Calculated properties

[DFT (r2SCAN)] H3GaNF3 (Aem2): unit cell volume (Z = 4) = 286.2 Å³
[SevenNet-l3i5 (machine-learned potential)] Ti₂RuNiSb₂ (I4̄2d): unit cell volume (24 atoms) = 441.4 Å³, volume per atom = 18.39 Å³
[DFT (r2SCAN)] Sn₃Ge₃S₃Te₂Se (Cm): unit cell volume (24 atoms) = 632.7 Å³
[DFT (r2SCAN)] LaY₃Hf₂Ta₂N₁₀ (Amm2): unit cell volume (36 atoms) = 472.7 Å³
[DFT-PBE] NaPt₃Al (P6/mmm): unit cell volume = 175.4 Å³, number of atoms in the cell = 10
[DFT-PBEsol] Pt₄Se (P4̄2₁c): unit cell volume = 158.2 Å³, number of atoms in the cell = 10, volume per atom = 15.82 Å³
[hybrid DFT (HSE06)] MoWCo₄Ni₂ (Cmmm): unit cell volume (16 atoms) = 179.6 Å³
[DFT (r2SCAN)] MnCo₅P (P4/mmm) (remark: doubtful): unit cell volume = 80.34 Å³, number of formula units Z = 1